[r2SCAN with HSE06 band edges] Ca2AgBiS4 [Fmm2], S vacancy defect (Vac(S)), 8d: 0.24, 0, 0.71 (remark: further charges may be stable): (2+/0) CTL above the VBM = 0.58 eV, (2+/0) CTL below the CBM = 0.73 eV
[DD-RSH-CAM] La2OSeF2 [R-3m], La vacancy, site 6c at 0 0 0.13 (remark: further charges may be stable): (+/3−) CTL above the VBM = 1.55 eV, (+/3−) CTL below the CBM = 2.96 eV
[DD-RSH-CAM] Hf3GeO8 [P-43m], Ge-on-Hf antisite (Ge(Hf)) (remark: further charges may be stable): (2+/0) CTL above the VBM = 1.60 eV, (2+/0) CTL below the CBM = 5.60 eV, (0/2−) CTL above the VBM = 4.67 eV, (0/2−) CTL below the CBM = 2.53 eV
[HSE06] zircon (ZrSiO4), P-N pair (P(Si)–N(O)): (2+/+) CTL above the VBM = 1.06 eV, (2+/+) CTL below the CBM = 5.39 eV, (+/0) CTL above the VBM = 1.68 eV, (+/0) CTL below the CBM = 4.77 eV, (0/2−) CTL above the VBM = 6.01 eV, (0/2−) CTL below the CBM = 0.44 eV
[r2SCAN with HSE06 band edges] Ca2SiB2O7 [P-421m], Ca vacancy defect (Vac(Ca)): (−/2−) CTL above the VBM = 2.88 eV, (−/2−) CTL below the CBM = 4.85 eV
[PBE0] cubic Y2O3, Ca-Ca pair (Ca(Y)–Ca(Y)): (0/2−) CTL above the VBM = 1.51 eV
[HSE06] Mg4SnSe6 [Cc], F on the Se site (F(Se)), site 4a: 0.12 0.27 0.29: (+/−) CTL above the VBM = 1.55 eV, (+/−) CTL below the CBM = 1.13 eV
[r2SCAN with HSE06 band edges] NaErS2 [R-3m, #166], Fe-for-Er substitution (remark: 4f levels left out): (2+/+) CTL above the VBM = 0.13 eV, (2+/+) CTL below the CBM = 3.13 eV, (+/0) CTL above the VBM = 0.39 eV, (+/0) CTL below the CBM = 2.87 eV, (0/−) CTL above the VBM = 1.76 eV, (0/−) CTL below the CBM = 1.49 eV